{"compound": "NaAg3HfSe4", "space_group": "P-43m", "method": "r2SCAN+rVV10", "vibrational free energy (50 K) [meV/atom]": 21, "vibrational free energy (100 K) [meV/atom]": 13, "vibrational free energy (200 K) [meV/atom]": -15, "vibrational free energy (298 K) [meV/atom]": -55, "vibrational free energy (600 K) [meV/atom]": -222, "vibrational free energy (1000 K) [meV/atom]": -503}
{"compound": "GaAl5N6 (gallium aluminum nitride)", "space_group": "No. 38", "system": "neutral missing N atom (site 2 of 6), calculated in a cell of 48 atoms", "method": "LDA", "net spin moment of the cell [μB]": 1, "largest spin moment on one atom [μB]": 0.319}
{"compound": "La3CuAg3", "space_group": "Imm2", "method": "r2SCAN", "states at the Fermi level [per eV per atom]": 0.76}
{"compound": "W2SiGe", "space_group": "Cmmm", "method": "PET-OMat-S (machine-learned potential)", "lowest optical phonon at the zone centre (negative if imaginary) [cm⁻¹]": -153.3}